Simulation summary

BaY3F11 (space group P-1) / DFT-r2SCAN / electron effective mass m<sub>n</sub>* (density of states): 6.4 m_0 / effective conduction band density of states (300 K): 4.1e+20 per cm³ / energy separation between the two lowest conduction bands: 0.00 eV / hole DOS effective mass: 21 m_0 / effective valence band density of states (300 K): 2.3e+21 per cm³ / energy separation between the two highest valence bands: 0.00 eV
Ca2Pt3CuGa4 (space group P-4m2) / DFT-r2SCAN / average partial charge on calcium by Bader partitioning: 1.46 e / average partial charge on platinum by Bader partitioning: -1.43 e / average partial charge on copper by Bader partitioning: -0.18 e / average partial charge on gallium by Bader partitioning: 0.39 e
wurtzite gallium nitride, C–As complex (CN–AsN) / DFT-HSE06 (remark: the host may rearrange around C_N(+3)) / binding energy (Fermi energy at the valence band edge, energy cost of separating the pair): 1.21 eV
Ag1 Bi2 Cu1 Se4 (space group #31) / r²SCAN+rVV10 / EFG tensor eigenvalue V<sub>zz</sub> for Ag: 5.84 ×10²¹ V/m² / η<sub>Q</sub>(Ag): 0.13 / EFG tensor eigenvalue V<sub>zz</sub> for Bi: -16.4 ×10²¹ V/m² / η<sub>Q</sub>(Bi): 0.14 / Bi quadrupolar coupling constant C<sub>Q</sub> (absolute value): 167 MHz / highest-frequency Bi NQR line: 27.8 MHz
chalcopyrite lithium gallium telluride / DFT-r2SCAN / volume: 30.1 Å^3/atom
Tl6AtBr5 (space group C2/m) / r²SCAN+rVV10 / energy separation between the two highest valence bands: 0.39 eV
AuNiO2 (space group C2/c) / DFT-r2SCAN / volume: 11.6 Å^3/atom
Cu1 Hf1 In1 S1 Se2 (space group #63) / r²SCAN shifted to the HSE06 gap / refractive index in the long-wavelength limit: 3.33 / electronic dielectric constant: 11.1 / real refractive index (589 nm): 3.76 / Δn (long-wavelength limit): 0.150 / optical birefringence at 589 nm: 0.561 / direct absorption edge (α = 1 μm⁻¹): 1.36 eV
monoclinic Cu<sub>2</sub>SiS<sub>3</sub>, S interstitial (S<sub>i</sub>) / DD-RSH-CAM (remark: further charges may be stable) / charge-state transition level (0/2-) referenced to the VBM: 2.24 eV / charge-state transition level (0/2-) under the CBM: 0.71 eV
Cd1 Hg1 Se1 Te1 (space group #160), +3% biaxial strain parallel to (0001) / Stillinger-Weber (force field) / energy relative to the unstrained structure: 14.09 meV per atom / average in-plane stress (tensile positive): 2.379 GPa
o-MoRuP, (210) face / DFT-r2SCAN / workfunction: 4.55 eV
Br5 Cd1 Cs1 Rb2 (space group #140) / r²SCAN+rVV10 / Rb quadrupolar coupling constant C<sub>Q</sub> (absolute value): 11.9 MHz / highest-frequency Rb NQR line: 5.98 MHz / EFG tensor eigenvalue V<sub>zz</sub> for Cd: -3.33 ×10²¹ V/m² / η<sub>Q</sub>(Cd): 0.00
Ag1 Cu3 F6 (space group #12) / r²SCAN+U / EFG tensor eigenvalue V<sub>zz</sub> for Ag: 7.63 ×10²¹ V/m² / η<sub>Q</sub>(Ag): 0.39
Co2 O5 V1 (space group #9) / r²SCAN+U / maximum altermagnetic spin splitting: 0.39 eV / average AM spin splitting: 0.075 eV / energy gain of the most stable altermagnetic configuration over the lowest non-altermagnetic one: 0.4 meV per magnetic atom
NaMnPaS4 (space group Imma) / DFT-r2SCAN / enthalpy of formation: -1.52 eV per atom
Ca1 Ge2 Ni2 (space group #139) / DFT-r2SCAN / average atomic basin volume of calcium from Bader analysis: 13.2 Å³ / average atomic basin volume of nickel from Bader analysis: 14.6 Å³ / average atomic basin volume of germanium from Bader analysis: 19.7 Å³